DFT results

DFT (r2SCAN) run on Ba2ScHO3 (P4/nmm) finished: 5p orbital population per Ba atom (occupied states) = 5.9, centroid of the occupied Ba 5p PDOS (E_VBM = 0) = -10.79 eV, 3d orbital population per Sc atom (occupied states) = 1.3, centroid of the occupied Sc 3d PDOS (E_VBM = 0) = -1.79 eV, 2p orbital population per O atom (occupied states) = 5.2, centroid of the occupied O 2p PDOS (E_VBM = 0) = -1.33 eV
DFT (r2SCAN) run on CrPd2Pt5 (I4/mmm) finished: total magnetic moment per atom = 0.0 Bohr magnetons per atom
DFT (r2SCAN) run on BaRh2O4 (Pmmn) finished: electron effective mass along b = 1.2 m_0, me* along c = 1.2 m_0, effective electron mass in the a direction = 1.5 m_0
r2SCAN+rVV10 run on C24H24MnN6O8S2 (No. 2) finished: 300 K effective density of valence-band states NV = 7.7e+19 cm^-3, separation of the two highest valence bands in the VBM spin channel = 0.43 eV, depth of the opposite-spin valence-band top below the VBM = 0.60 eV
DFT (r2SCAN) run on LiCu2O2 (No. 62) finished: elastic constant C44 = 38.1 GPa, elastic constant C55 = 38.8 GPa, elastic constant C66 = 31.6 GPa
DFT-PBEsol run on cubic perovskite strontium metasilicate, under uniaxial strain of -0.8% in the [110] direction finished: lowest q = 0 optical phonon frequency ν_opt (minus sign if imaginary) = 244.9 1/cm, directionally averaged lattice thermal conductivity κL at 300 K = 17.39 W/(m K), direction-averaged lattice contribution to the thermal conductivity at 300 K with every element isotopically pure = 17.49 W/(m K)
DFT (r2SCAN) run on CaCoRuSi2 (P4/nmm) (remark: the magnetic order is undecided) finished: total magnetic moment per atom = 0.0 Bohr magnetons per atom
r2SCAN+rVV10 shifted to the HSE06 gap run on RbAg2PSe2S2 (No. 5) finished: refractive index in the long-wavelength limit = 2.43, high-frequency relative permittivity = 5.91, refractive index at 589 nm = 2.60, long-wavelength Δn = 0.154, birefringence at 589 nm = 0.211, absorption threshold for vertical transitions at α = 1 μm⁻¹ = 2.92 eV